{"compound": "Au₇PdNi", "space_group": "P3̄1m, #162", "method": "EAM (force field)", "unit cell volume (Z = 2) [Å³]": 290.7}
{"compound": "Ga₂Ir₂Cd", "space_group": "P4/mbm, #127", "method": "rMS-RPBEl", "unit cell volume (10 atoms) [Å³]": 154.1}
{"compound": "ZrHf₃S₅Se₃", "space_group": "Cm, #8", "method": "r²SCAN+D3(BJ)", "unit cell volume (24 atoms) [Å³]": 566.9}
{"compound": "B3 AlP", "method": "DFT (PBEsol)", "unit cell volume (8 atoms) [Å³]": 163.4}
{"compound": "Bi₃PtBa₃", "space_group": "C2/m, #12", "method": "r²SCAN+rVV10", "unit cell volume [Å³]": 1005, "number of atoms in the cell": 28, "volume per atom [Å³]": 35.91}
{"compound": "Cu₃Rh₃FeMg₇", "space_group": "P6₃/mmc, #194", "method": "DFT (PBE)", "unit cell volume [Å³]": 467.9, "number of formula units Z": 2, "volume per atom [Å³]": 16.71}
{"compound": "PtCoFe₂La₂B₄", "space_group": "C222, #21", "method": "hybrid DFT (HSE06)", "unit cell volume [Å³]": 279.2, "number of atoms in the cell": 20}
{"compound": "TaTiVC₃", "space_group": "C2, #5", "method": "DFT (r2SCAN)", "unit cell volume (12 atoms) [Å³]": 121.2}
{"compound": "Sr3Sb2O8", "space_group": "R-3m", "method": "DFT (PBEsol)", "unit cell volume (hexagonal axes, Z = 3) [Å³]": 612.0}
{"compound": "Pb3Y2MoO9", "space_group": "P-3m1", "method": "DFT (PBEsol)", "unit cell volume [Å³]": 222.6, "number of atoms in the cell": 15, "volume per atom [Å³]": 14.84}
{"compound": "Mn₃Na₂Cl₈", "space_group": "R3̄m, #166", "method": "hybrid DFT (HSE06)", "unit cell volume (hexagonal axes, 39 atoms) [Å³]": 957.1}
{"compound": "AlCuAg", "space_group": "R3m, #160", "method": "DFT (PBE)", "unit cell volume (hexagonal axes) [Å³]": 137.0, "number of formula units Z": 3}